Simulation summary

formula  symmetry  system  method  remark  result
MgCdO2  R-3m  -  r²SCAN+rVV10  -  electron density-of-states effective mass 0.26 m_0; DOS effective mass md* for holes 10.62 m_0; minimum interband spacing to the next-higher band over near-edge electron states 4.68 eV; smallest principal value of the conduction-band effective mass tensor 0.24 m_0; electron effective mass in the heaviest direction 0.27 m_0; energy separation between the CBM and the opposite-spin conduction band edge 0.00 eV
MgAm2(BO3)2  C2/m  -  DFT (r2SCAN)  -  absolute value of eQV_zz/h at the boron nucleus 2.54 MHz; highest ν_NQR(B) 1.27 MHz
Cu8SeS5  No. 216  -  DFT (r2SCAN)  -  electron occupation of the 3d subshell per copper atom 9.6; DOS-weighted average of E − EF over occupied Cu 3d states -2.32 eV; electron occupation of the 4p subshell per selenium atom 4.9; DOS-weighted average of E − EF over occupied Se 4p states -3.06 eV; electron occupation of the 3p subshell per sulfur atom 4.9; DOS-weighted average of E − EF over occupied S 3p states -4.17 eV
MoY2O5  No. 62  -  r²SCAN+U and HSE06  -  centre of the most intense infrared absorption band 360 cm-1; integrated intensity of the strongest infrared absorption band 1937 km/mol; summed IR intensity ΣI_IR 7143 km/mol; highest polar LO phonon frequency 686 cm-1
GaAuSr2  No. 11  -  DFT (r2SCAN)  -  unscreened Drude ħω_p 2.91 eV; smallest principal Drude plasma energy ħω_p 1.56 eV; position of the lowest plasmon resonance 9.97 eV; −Re(ε)/Im(ε) at a wavelength of 633 nm 0.51; absorptance averaged over the solar spectrum in the opaque limit 42 %; T_vis of a 10 nm film 49 %
wöhlerite (NbZrCa4Na2Si4O17F)  -  -  r²SCAN shifted to the HSE06 gap  -  zero-frequency electronic refractive index 1.72; high-frequency relative permittivity 2.94; n at 589 nm 1.74; long-wavelength birefringence 0.018; optical anisotropy Δn (589 nm) 0.020; Abbe coefficient 50
Zr5Ni2  P-1  neutral Ni-on-Zr antisite (site 3 of 3), 28-atom cell  DFT (r2SCAN)  -  density of electronic states g(E) within roughly 0.4 eV on either side of the Fermi level 1.042 states/eV per atom
gallium nitride (100) (F-43m)/Cu2CdGeTe4(001) (I-42m) stack  -  -  r²SCAN+rVV10 with HSE06 band edges  -  VBO (GaN − Cu2CdGeTe4) -2.43 eV; CBO (GaN − Cu2CdGeTe4) 0.0506 eV
Pd3Nb4Se12  No. 12  -  r²SCAN+rVV10  -  electron occupation of the 4d subshell per palladium atom 8.9; DOS-weighted average of E − EF over occupied Pd 4d states -3.97 eV; electron occupation of the 4d subshell per niobium atom 4.0; electron occupation of the 4p subshell per selenium atom 4.3; DOS-weighted average of E − EF over occupied Se 4p states -3.51 eV
SnYF7  No. 14  S(F) defect, site multiplicity 4, Wyckoff letter e, coordinates 0.02 0.74 0.95  hybrid DFT (HSE06)  further charges may be stable  (0/-1) CTL above the VBM 4.99 eV; (0/-1) CTL below the CBM 2.68 eV
Zn2Au2Ti  No. 63  -  DFT (r2SCAN)  -  volume per atom 15.8 Å³/atom
Cu3Pd4Ta  No. 139  -  DFT (r2SCAN)  -  real part ε1 of the complex permittivity for 633 nm light 5.8; dielectric loss factor ε″ at 633 nm wavelength 37